compound  symmetry  theory  shear strain at the peak stress [%]  ideal shear strength of the (001) planes along a [GPa]
Ta<sub>2</sub>CeBa<sub>2</sub>N<sub>6</sub>  #139  DFT-r2SCAN  15  5.56